First-principles data

PET-OMat-S (machine-learned potential) gives As2BaIr (Cmcm, No. 63) a unit cell volume (Z = 4) of 374.9 Å³ and a volume per atom of 23.43 Å³.
PET-OMat-S (machine-learned potential) predicts that Cu2MgO6W (R3, No. 146) has a unit cell volume (hexagonal axes, Z = 3) of 330.4 Å³.
r2SCAN+rVV10 predicts that CsOTe2Ti2 (P4/mmm, No. 123) has a cell volume (Z = 1) of 150.9 Å³.
DFT-PBEsol gives Al3Ga2NP4 (Cm, No. 8) a volume of the unit cell of 358.1 Å³ and a number of atoms in the cell of 20.